Simulation summary

monoclinic cesium yttrium pyrophosphate (space group P21/c) / r²SCAN / frequency of the most intense IR-active phonon 1127 cm-1 / highest infrared intensity among the vibrational modes 1375 km/mol / ΣI_IR 8198 km/mol / frequency of the highest polar LO mode 1228 cm-1